With HSE06+SOC, we obtain for mobile holes (h⁺) in Li<sub>2</sub>Nb<sub>4</sub>O<sub>11</sub> (C2/m, No. 12) (remark: The holes are so heavy that they may hop rather than move in bands, which the calculation assumes) a thermopower S with 1e+18 carriers/cm³ at 300 K of 740 μV K⁻¹, a thermopower S with 1e+19 carriers/cm³ at 300 K of 542 μV K⁻¹, a thermopower S with 1e+20 carriers/cm³ at 300 K of 342 μV K⁻¹ and a thermopower S with 1e+21 carriers/cm³ at 300 K of 128 μV K⁻¹.